First-principles data

| compound | space group | method | remark | result |
|---|---|---|---|---|
| TiLaClF6 | Pnma | r²SCAN | - | hole self-trapping energy 1.26 eV; depth of the self-trapped hole's level 3.01 eV |
| potassium ethanedioate (K2C2O4) | Pbam | r2SCAN+rVV10 | - | hole self-trapping energy 1.19 eV; depth of the self-trapped hole's level 3.14 eV |
| AgZn2AlSe4 | I-4 | r²SCAN | no self-trapped carrier was found | hole self-trapping energy 0.00 eV |
| CO2 | P42/mnm | r2SCAN+rVV10 | - | hole self-trapping energy 0.04 eV; depth of the self-trapped hole's level 0.53 eV |
| ScNa3Cl6 | P63/mcm | r2SCAN+rVV10 | - | hole self-trapping energy 1.02 eV; depth of the self-trapped hole's level 2.78 eV |
| Si3O3N2 | Cmc21 | r²SCAN | - | hole self-trapping energy 0.40 eV; depth of the self-trapped hole's level 1.39 eV |